Computed values

r2SCAN shifted to the HSE06 gap gives sodium strontium ruthenium oxide (NaSrRuO4) [I4mm] a calculated absorption edge offset above E_g of 0.61 eV, a direct-transition absorption onset at α = 10 × 10⁴ cm⁻¹ of 2.73 eV, an α at 589 nm (direct transitions only) of 0.83 per μm and a theoretical maximum power conversion efficiency of a 0.5 μm thick solar cell from direct absorption of 15.3 %. r2SCAN+rVV10 shifted to the HSE06 gap predicts that Cs2CuI2Cl4 [I4/mmm] has a calculated absorption edge offset above E_g of 0.45 eV, a direct-transition absorption onset at α = 10 × 10⁴ cm⁻¹ of 2.91 eV, an α at 589 nm (direct transitions only) of 0.22 per μm and a theoretical maximum power conversion efficiency of a 0.5 μm thick solar cell from direct absorption of 14.1 %. r2SCAN shifted to the HSE06 gap gives Ge1 O6 Sb1 Tl1 [P-31c] a calculated absorption edge offset above E_g of 0.17 eV, a direct-transition absorption onset at α = 10 × 10⁴ cm⁻¹ of 4.18 eV, an α at 589 nm (direct transitions only) of 0.00 per μm and a theoretical maximum power conversion efficiency of a 0.5 μm thick solar cell from direct absorption of 12.3 %. r2SCAN+rVV10 shifted to the HSE06 gap predicts that Bi1 Ge1 Te3 [P-31m] has a calculated absorption edge offset above E_g of 0.37 eV, a direct-transition absorption onset at α = 10 × 10⁴ cm⁻¹ of 1.63 eV, an α at 589 nm (direct transitions only) of 25 per μm and a theoretical maximum power conversion efficiency of a 0.5 μm thick solar cell from direct absorption of 19.8 %. r2SCAN+rVV10 shifted to the HSE06 gap gives As3 Sb1 Te6 [P2_1/m] a calculated absorption edge offset above E_g of 0.16 eV, a direct-transition absorption onset at α = 10 × 10⁴ cm⁻¹ of 1.17 eV, an α at 589 nm (direct transitions only) of 72 per μm and a theoretical maximum power conversion efficiency of a 0.5 μm thick solar cell from direct absorption of 19.4 %. r2SCAN shifted to the HSE06 gap gives calcium bismuth ruthenium oxide (CaBiRuO6) [P-31c] a calculated absorption edge offset above E_g of 0.19 eV, a direct-transition absorption onset at α = 10 × 10⁴ cm⁻¹ of 2.36 eV, an α at 589 nm (direct transitions only) of 0.00 per μm and a theoretical maximum power conversion efficiency of a 0.5 μm thick solar cell from direct absorption of 16.7 %. r2SCAN+rVV10 shifted to the HSE06 gap gives barium lead sulfide (BaPb2S3) [Immm] a calculated absorption edge offset above E_g of 0.11 eV, a direct-transition absorption onset at α = 10 × 10⁴ cm⁻¹ of 2.40 eV, an α at 589 nm (direct transitions only) of 0.00 per μm and a theoretical maximum power conversion efficiency of a 0.5 μm thick solar cell from direct absorption of 16.2 %. r2SCAN+rVV10 shifted to the HSE06 gap predicts that TiAt2 [P-3m1] has a calculated absorption edge offset above E_g of 0.24 eV, a direct-transition absorption onset at α = 10 × 10⁴ cm⁻¹ of 2.56 eV, an α at 589 nm (direct transitions only) of 0.00 per μm and a theoretical maximum power conversion efficiency of a 0.5 μm thick solar cell from direct absorption of 10.2 %. r2SCAN+rVV10 shifted to the HSE06 gap gives Tl3Sc2UTe6 [C2/m] a calculated absorption edge offset above E_g of 0.02 eV, a direct-transition absorption onset at α = 10 × 10⁴ cm⁻¹ of 1.03 eV, an α at 589 nm (direct transitions only) of 4.8 per μm and a theoretical maximum power conversion efficiency of a 0.5 μm thick solar cell from direct absorption of 27.1 %. r2SCAN+rVV10 shifted to the HSE06 gap predicts that yttrium gold tin selenide (YAuSnSe3) [Pnma] has a calculated absorption edge offset above E_g of 1.07 eV, a direct-transition absorption onset at α = 10 × 10⁴ cm⁻¹ of 1.82 eV, an α at 589 nm (direct transitions only) of 18 per μm and a theoretical maximum power conversion efficiency of a 0.5 μm thick solar cell from direct absorption of 6.0 %. r2SCAN shifted to the HSE06 gap predicts that C2 Eu1 Na1 O6 [Pmc2_1] has a calculated absorption edge offset above E_g of 0.08 eV, a direct-transition absorption onset at α = 10 × 10⁴ cm⁻¹ of 2.27 eV, an α at 589 nm (direct transitions only) of 0.00 per μm and a theoretical maximum power conversion efficiency of a 0.5 μm thick solar cell from direct absorption of 16.5 %. r2SCAN+rVV10 shifted to the HSE06 gap gives sodium neodymium dysprosium selenide (Na3Nd2DySe6) [C2/m] (remark: 4f levels left out) a calculated absorption edge offset above E_g of 0.81 eV, a direct-transition absorption onset at α = 10 × 10⁴ cm⁻¹ of 3.43 eV, an α at 589 nm (direct transitions only) of 0.00 per μm and a theoretical maximum power conversion efficiency of a 0.5 μm thick solar cell from direct absorption of 1.6 %.